DFT results

According to r²SCAN+rVV10 shifted to the HSE06 gap, Tl2HgAuCl6 (space group C2/m) has a computed E_onset − E_g of 0.04 eV, a direct absorption edge (α = 10 μm⁻¹) of 1.57 eV, a direct absorption coefficient at 589 nm of 0.00 per μm and an ideal solar cell efficiency for a 0.5 μm thick absorber with direct absorption only of 13.9 %.
At the r²SCAN with spin–orbit coupling level, Cs2ScV3F12 (space group R-3m) shows a magnetic anisotropy energy density of -0.22 MJ/m³, a magnetic anisotropy ΔE of -0.14 meV per magnetic atom and a spin magnetization of 0.31 T.
According to r2SCAN, Au2Al2SeS3 (space group Cm) (fixed Au2Ga2SeS3 cell) (remark: without LO-TO splitting) has a highest optical phonon frequency at Γ of 418 cm^-1.
According to PBEsol, NiVO4 (space group C2/m) has a cell length a of 11.55 Å, a b of 3.702 Å, a c of 6.301 Å, a mass per unit volume of 4.491 g/cm3, a mean NN distance of 1.770 Å and a ∠(a, c) of the conventional cell of 107.7 deg.
At the HSE06 level, Pt5Au (space group P4/mmm) shows a density of states within about 0.4 eV of the Fermi energy of 0.980 states/eV per atom.
At the HSE06 level, Hf on Zn's site in ZnTe (space group F-43m) shows a zero-phonon line energy E_ZPL for capture of an electron by the defect with charge +2 of 1.32 eV, a structural relaxation energy after a defect of charge +2 captures an electron of 0.18 eV, an average vibrational quantum for electron capture by a centre of charge +2 of 20 meV, a Huang–Rhys factor S (lower bound, electron capture, q = +2) of 8.8, a classical nonradiative multiphonon (NMP) barrier for electron capture in charge state +2 of 1.81 eV and a luminescence peak if a centre of charge +2 captures an electron radiatively of 1.14 eV.
According to HSE06, Mn2ZrF8 (space group C2/m) has a computed E_gap of 5.56 eV.
According to r²SCAN with HSE06 band edges, Li_Ca in Ca3SeS2 (space group P-3m1) (2d site at (1/3, 2/3, 0.33)) (remark: further charges may be stable) has a (0/1-) CTL above the VBM of 0.62 eV and a (0/1-) CTL below the CBM of 2.48 eV.
At the r²SCAN+SOC level, Ga3AlBSb5 (space group R3m) shows a formation energy from the elements of -0.02 eV atom⁻¹.
At the rVV10 level, Si2Te (space group Cmcm) shows a formation energy from the elements of 0.04 eV atom⁻¹.
At the PBEsol+SOC level, SrV10O15 (space group Cmce) (+3% [010] uniaxial strain) shows a computed E_gap of 0.00 eV.
At the mTASK level, dimanganese arsenide (space group P4/nmm) (+3% strain along [100], no Poisson relaxation) shows a density of states within about 0.2 eV of the Fermi energy of 0.375 states/eV per atom, a spin polarization ratio near the Fermi energy of -35.88 % and a maximum site-projected spin moment of 4.357 μB. In the lab, unstrained Mn2As (tetragonal, P4/nmm) shows an ordered moment of 3.5 μB (for Mn, 290 K, Mn II site).
According to r²SCAN+rVV10, BiCuTe2 (space group Pnma) has a mass per unit volume of 7.38 g/cm3, an E_hull (compound itself excluded from the hull) of 50 meV atom⁻¹ and a cohesive energy of the solid of 3.06 eV atom⁻¹.
According to r2SCAN, Mg3Rh3Ge (space group R-3m) has a (ρλ)_max (worst transport axis) of 30.6 ×10⁻¹⁶ Ω m².
At the HSE06 level, Fe2NbTe3 (space group P2_1/m) shows a computed E_gap of 0.00 eV.
According to r2SCAN, PrTiGe (space group P4/nmm) has a G of 46 GPa and a Young's modulus of 113 GPa.
According to r²SCAN+rVV10, nickel phosphorus trisulfide (space group R-3) has an electron effective mass of 4.20 m_e.
According to r²SCAN+rVV10 shifted to the HSE06 gap, Bi4SiTe7 (space group P-3m1) has a computed E_onset − E_g of 0.11 eV, a direct absorption edge (α = 10 μm⁻¹) of 1.20 eV, a direct absorption coefficient at 589 nm of 97 per μm and an ideal solar cell efficiency for a 0.5 μm thick absorber with direct absorption only of 27.5 %.
At the r2SCAN level, Sc3SnO2 (space group P6_3/mmc) (fixed Sc3SnN2 cell) shows a compression modulus of 119 GPa.
At the r²SCAN+rVV10 level, BiTeO4 (space group Cc) shows a formation energy from the elements of -1.30 eV atom⁻¹.
At the r²SCAN+rVV10 level, Ag2CdSnSe3S (space group Cm) shows a lowest energy change on exchanging the positions of two dissimilar atoms of 0.16 eV.
According to r²SCAN with spin–orbit coupling, YMgCuP2 (space group P3m1) (remark: The undoped crystal's own electrons and holes change the coefficient by 10 μV/K or more up to 10¹⁹ per cm³ at 600 K and up to 10¹⁹ at 900 K, and the second set's often at heavier doping and lower temperature too. Those values hang on the gap, and on giving electrons and holes the same relaxation time. r2SCAN usually makes a gap too narrow. HSE06 gives these bands a gap of 0.77 eV) has an undoped thermopower at room temperature with ∇T along a of 195 μV/K, an undoped thermopower at 600 K with ∇T along a of 97 μV/K, an undoped thermopower at 900 K with ∇T along a of 50 μV/K, an intrinsic S_cc(300 K) of -286 μV/K, an intrinsic S_cc(600 K) of -149 μV/K and an intrinsic S_cc(900 K) of -90 μV/K.
At the Boltzmann equation in r²SCAN level, LuMoO4 (space group C2/c) shows a proportion of κ_L due to wave-like phonon tunnelling at room temperature (Boltzmann equation, r2SCAN) of 5.73 % and an average phonon linewidth-to-frequency ratio at room temperature from the Boltzmann transport equation with r2SCAN of 2.20 %.
According to r²SCAN+rVV10, Ba5GaBr5 (space group C2/m) has a (ρλ)_max (worst transport axis) of 187 ×10⁻¹⁶ Ω m².
According to r²SCAN+rVV10, Ag2(SO4)F (space group C2) has a ħω_p of 2.02 eV, a Fermi-surface rms average of v_F of 1.72 ×10⁵ m/s, a bulk resistivity × electron mean free path of 23.0 ×10⁻¹⁶ Ω m², a min. plasma freq. of 0.66 eV, a max. plasma freq. of 2.89 eV and a figure of merit ρλ along the optimal transport axis of 11.9 ×10⁻¹⁶ Ω m².
According to r²SCAN+rVV10 with HSE06 band edges, V_Bi in bismuthinite (bismuth sulfide) (space group Pnma) (4c site at fractional coordinates (0.01, 0.25, 0.17), growth optimized for forming this defect) has a defect formation energy E^f for a mid-gap Fermi level of 1.11 eV.
According to r2SCAN, Mn2PdZn9 (space group C2/m) has a total magnetic moment per atom of 0.00 μB per atom.
According to the study of a defect (r²SCAN, against HSE06's band edges, with one trapped carrier's self-interaction removed), Lu_Ti in tetragonal barium titanate (space group P4mm) has a ΔH_f of the defect at E_F = E_VBM + E_g/2 in its most favorable growth limit of 0.06 eV and a defect formation energy at mid-gap on the lowest-energy site under the most favorable growth conditions of 0.06 eV.
At the r2SCAN level, ordered Ba0.5Sr1.5Ge (space group Pmc2_1) (temp. 300 K) shows a phonon thermal conductivity of 0.88 W/mK, an isotopically pure lattice thermal conductivity of 0.89 W/mK, a lattice thermal conductivity of a polycrystal with 100 nm grains of 0.75 W/mK, a lattice heat diffusivity of 0.76 mm²/s, a C_V per unit volume of 1.16 MJ/(m³ K) and a specific-heat-weighted anharmonic phonon linewidth in percent of frequency of 2.8.
At the r²SCAN with independent particles and HSE06's gap, where absorption reaches 1 per μm level, Bi2MoO6 (space group Pca21) (remark: 0.33 eV above the gap) shows an absorption onset (α = 1 μm⁻¹) of 3.54 eV.
At the r2SCAN level, SrRhF6 (space group P-1) shows an rms vibrational amplitude of F in the a direction at 298 K of 0.116 Å, a root-mean-square displacement of fluorine atoms along b at 298 K of 0.121 Å and a square root of the c-axis mean-square displacement (MSD) of F at 298 K of 0.122 Å.
According to PBEsol+DMFT, B2 PtTi (at 16 GPa) has a maximum long-time d-shell magnetic moment in the paramagnetic phase of 0.221 μB, a largest instantaneous d-shell moment m_inst of 1.609 μB and a quasiparticle mass enhancement of 1.179.